The Mg_Zr–H_i pair in baddeleyite (ZrO2) was studied in DFT-HSE06 (remark: shallow levels aren't counted), where its lowest stable charge equals -3 e. Al2SnAs2 [Pmn21] was studied in r2SCAN+rVV10, where its volume equals 24.8 Å³/atom. Within HLE17, the (100) surface of In2TeS4 [I4/m] (7.3 Å film) is found to have a surface electron affinity of 5.20 eV. ScInS2 [P63/mmc] (-0.5% equibiaxial strain in (10-10)) was studied in DFT-r2SCAN, where its hole mass (harmonic mean over directions) equals 0.293 m_e, its energy relative to the unstrained cell equals 0.405 meV/atom and its mean in-plane stress, positive in tension equals -0.581 GPa. YBi3O6 [R-3] was studied in DFT-r2SCAN, where its theoretical least direct gap equals 2.96 eV and its theoretical band gap with spin-orbit coupling equals 2.59 eV. Within r2SCAN+rVV10 with HSE06 band edges, vanadium dihydride (111) [Fm-3m] on molybdenum diselenide (0001) [P63/mmc] (remark: this method failed a lab check: a barrier's change between two metals on one substrate) is found to have an electron barrier of 0.716 eV and a hole barrier of 0.686 eV. AgMn3O8 [C2/m] was studied in r2SCAN+U, where its magnetisation equals 0.47 T and its spin polarisation at Fermi level equals 100 %. ThO2 [Fm-3m] (at 600 K) was studied in DFT-r2SCAN, where its frequency below which heat is carried (50%) equals 101 cm-1 and its frequency below which heat is carried (90%) equals 346 cm-1.